compound	symmetry	functional	occupation n_3d per Cu atom	normalized first moment of the occupied Cu 3d projected density of states about the VBM [eV]	occupation n_6d per Pa atom	occupation n_5f per Pa atom	normalized first moment of the occupied Pa 5f projected density of states about the VBM [eV]	occupation n_4p per Se atom
PaCuFrSe3	Cmcm	r²SCAN+rVV10	9.7	-2.72	2.5	1.9	-1.02	4.6